| Crystal | Symmetry | System | Theory | Result |
|---|---|---|---|---|
| triclinic V9Te8 | No. 1 | - | DFT (r2SCAN) | average Bader volume of V 12.8 Å3; average Bader volume of Te 34.8 Å3 |
| orthorhombic MgCs2IBr3 | No. 71 | - | vdW-DF-C09 | effective mass of electrons 0.39 m₀ |
| tetragonal GaRuCa | No. 129 | - | DFT (r2SCAN) | modulus of the ruthenium nuclear quadrupole coupling e²Qq/h 107 MHz; Ru NQR frequency ν_NQR (highest line) 32.1 MHz; gallium electric field gradient (Vzz) 8.92 ×10²¹ V/m²; EFG asymmetry parameter η at the Ga site 0.00; modulus of the gallium nuclear quadrupole coupling e²Qq/h 36.9 MHz; Ga NQR frequency ν_NQR (highest line) 18.4 MHz |
| hexagonal InAu6Ag | No. 187 | - | PET-MAD-S 1.6 (machine-learned potential) | bulk elastic modulus 106 GPa |
| monoclinic Cr3Mn2O12 | No. 14 | - | DFT (r2SCAN) | maximum phonon frequency ω_max at the Gamma point (no NAC) 996 cm^-1; IR intensity ratio I_max/ΣI 25 %; integrated intensity of the strongest infrared band 5407 km/mol per formula unit; ΣI_IR/V (all modes) 94.64 km/mol per Å³; ν (strongest IR line) 813 cm^-1 |
| Ti3MnFe2 | P4/mmm | - | PET-OMat-S (machine-learned potential) | bulk elastic modulus 179 GPa |
| orthorhombic Bi2EuS4 | No. 62 | - | DFT (r2SCAN) | mean onsite force constant of the europium atoms 63 N/m; mean onsite force constant of the bismuth atoms 84 N/m; mean onsite force constant of the sulfur atoms 75 N/m |
| hexagonal Sn6V6Gd | No. 191 | - | DFT (r2SCAN) | maximum phonon frequency 289 cm^-1; first moment of the normalized phonon density of states 164 cm^-1; equivalent Debye temperature for the first phonon frequency moment 315 K; widest phononic band gap 0 cm^-1; zero-point vibrational energy 30.5 meV atom⁻¹; heat capacity per unit mass at constant volume and 298 K 0.260 J/(g K) |
| hexagonal In3MnLa3Ge2 | No. 189 | - | DFT (r2SCAN) | plasma energy 1.55 eV; Fermi-surface rms average of vF 2.62 ×10⁵ m/s; ρ·λ 56.8 ×10⁻¹⁶ Ω m²; lowest free-carrier plasma energy 1.53 eV; maximum plasma frequency 1.58 eV; best-axis ρλ 54.8 ×10⁻¹⁶ Ω m² |
| I41/amd TiO2(112) on Fm-3m SrTe(100) | - | - | r²SCAN+rVV10 | work of separation per unit area 0.464 J/m2; minimum distance across the interface d_min 2.39 Å; interface dipole Δ 1.02 eV |
| tetragonal NbLa2AsO8 | No. 119 | - | DFT (PBEsol) | lowest ω_opt(Γ) (< 0 if imaginary) 78.34 cm^-1; average high-frequency dielectric constant 3.865; mean long-wavelength refractive index 1.966; linear birefringence (e-ray index minus o-ray index) 0.167 |
| tetragonal MgCu2GeTe4 | No. 121 | F(Te) defect | r²SCAN+rVV10 with HSE06 band edges | transition level ε(+/-) measured from the VBM 0.25 eV; transition level ε(+/-) measured down from the CBM 0.63 eV |